- W2RuPt in #123: TPSS (remark: doubtful: it includes the strain energy of another functional's geometry) formation energy per atom -0.15 eV/atom
- Ni5Te2O12 in #5: HSE06 magnitude of the largest Ni magnetic moment within atomic spheres 1.72 μB, magnitude of the largest O magnetic moment within atomic spheres 0.13 μB